Simulation summary

Compound & Space group & Theory & Remark & Total magnetic moment [μB per formula unit] \\
\hline
Ag5H2F12 & P21/c & DFT-r2SCAN & - & 0.00 \\
CaGa2SiO6 & P21 & DFT-r2SCAN & - & 0.00 \\
HgSe3Zn2 & Cc, No. 9 & DFT-r2SCAN & - & 0.00 \\
CCo2Mn2 & P4/mmm, No. 123 & DFT-r2SCAN & - & 4.27 \\
AlCr & I41/amd, No. 141 & DFT-PBEsol & another spin order may be lower & 1.06 \\
Sb2Sr2MgFe2O8 & I4/mmm & r²SCAN+rVV10 & another spin order may be lower & 6.67 \\
S2ScTl & P63/mmc, No. 194 & DFT-r2SCAN & - & 0.00 \\
D03 AlFe3 & - & WC & - & 5.62 \\
LiNbO3-type NiO3Ti & - & HSE12s & not the ground state & 2.0 \\
AlCd2LiS6Zn2 & P21, No. 4 & r²SCAN+rVV10 & - & 0.00 \\
HfN4ScTi2 & P63/mmc, No. 194 & DFT-r2SCAN & - & 0.00 \\
PPd5Zn & P4/mmm, No. 123 & DFT-r2SCAN & - & 0.00 \\
BrFFe & Cmmm, No. 65 & r²SCAN+rVV10 & - & 0.00 \\
Co3NiPt4 & Im-3m, No. 229 & LDA (VWN) & another spin order may be lower & 7.93 \\
Mn3Fe3GaGe & P4mm & DFT-PBEsol & another spin order may be lower & 11.91 \\
Ba8F32Ni7Sn & P1, No. 1 & r²SCAN+U & the magnetic order is undecided & 2.00 \\
ClFeMoO4 & P4/nmm, No. 129 & DFT-HSE06 & not the ground state & 5.00 \\
SrCrPu2N4 & Cmcm & DFT-r2SCAN & - & 12.0 \\
BaCoTaO5 & C2/c & DFT-HSE06 & other calculations of this phase find no net moment & 4.0 \\
CaMnO3 & Pm-3m, No. 221 & DFT-r2SCAN & not the ground state & 3.01 \\
AlNiO4 & Pmmm, No. 47 & DFT-PBEsol & another spin order may be lower & 1.28 \\
AuRh & I41/amd, No. 141 & DFT-r2SCAN & another spin order may be lower & 1.12 \\
Sc3CoAu2 & P4/mmm & DFT (LDA) & - & 0.21 \\
Co4Ir2Ni3 & C2/m & vdW-DF2 & another spin order may be lower & 9.59 \\
In3SbSe2 & I4/mmm, No. 139 & r²SCAN+rVV10 & - & 0.00 \\
Y4N2Se2S & C2/m & DFT-r2SCAN & - & 0.00 \\
AgF6LiMn2 & P21/m, No. 11 & DFT-r2SCAN & - & 0.00 \\
HfHg2B & P-3m1 & DFT-r2SCAN & - & 0.00 \\
ilmenite-type O3SbTl & R-3, No. 148 & r²SCAN+rVV10 & - & 0.00 \\
CdHgS2 & I-42d, No. 122 & r²SCAN+rVV10 & - & 0.00 \\
Cu18Li4Na3 & P4/mmm, No. 123 & DFT-r2SCAN & - & 0.00 \\
Fe4Re & I4/mmm, No. 139 & SCAN & - & 9.70 \\